First-principles data

DFT (PBE) gives Pd3AuH (No. 221) a net magnetic moment μ of 0.0 μB per atom.

DFT (PBE) predicts that CoAl3 (No. 123) (remark: without LO-TO splitting) has a highest phonon wavenumber at q = 0 (without LO–TO splitting) of 309 1/cm.

PET-MAD-S 1.6 (machine-learned potential) predicts that the (11-20) surface of NbGaC2 (No. 164) (3.5 Å film) has a surface energy γ of 1.8 J/m^2.

PET-MAD-S 1.6 (machine-learned potential) gives Hf2Ti2CN3 (No. 8) a G_Hill of 159.0 GPa, a VRH Young's modulus of 389.6 GPa, a Voigt-Reuss-Hill Poisson ratio ν_VRH of 0.225, a polycrystalline longitudinal sound velocity of 6.788 km/s, a transverse acoustic velocity vT in polycrystalline form of 4.044 km/s and a Debye temperature from elastic constants of 602.7 K.